Crystal, Space group, System, Theory, Remark, Result
4H-aluminum nitride, "P63mc, #186", nitrogen self-interstitial (N_{i}), HSE06, -, transition level ε(+/2+) measured from the VBM 0.48 eV; transition level ε(+/2+) measured down from the CBM 4.82 eV; transition level ε(0/+) measured from the VBM 2.17 eV; transition level ε(0/+) measured down from the CBM 3.13 eV; transition level ε(-/0) measured from the VBM 2.68 eV; transition level ε(-/0) measured down from the CBM 2.63 eV
Ba4MgSi2N6, "Fddd, #70", vacancy on the magnesium sublattice (V_{Mg}), r2SCAN with HSE06 band edges, -, transition level ε(-/0) measured from the VBM 0.77 eV; transition level ε(-/0) measured down from the CBM 1.79 eV; transition level ε(2-/-) measured from the VBM 1.19 eV; transition level ε(2-/-) measured down from the CBM 1.36 eV
monoclinic HfO2, P21/c, S on O's site next to a vacancy of O, r2SCAN, S_O–v_O(+8) is lower with its parts further apart; S_O–v_O(+8) has rearranged away from the named sites; S_O–v_O(+8) may not be converged; S_O–v_O(+6) is lower with its parts further apart; S_O–v_O(+6) has rearranged away from the named sites; S_O–v_O(+6) may not be converged; the host may rearrange around S_O–v_O(+6); the host may rearrange around S_O–v_O(+8); a level of S_O–v_O may be missing, transition level ε(6+/8+) measured from the VBM -0.16 eV
strontium metaniobate (SrNb2O6), "P21/c, #14", niobium self-interstitial (Nb_{i}), HSE06, further charges may be stable, transition level ε(3+/5+) measured from the VBM 3.29 eV; transition level ε(3+/5+) measured down from the CBM 1.25 eV; transition level ε(2+/3+) measured from the VBM 3.58 eV; transition level ε(2+/3+) measured down from the CBM 0.95 eV; transition level ε(+/2+) measured from the VBM 3.73 eV; transition level ε(+/2+) measured down from the CBM 0.80 eV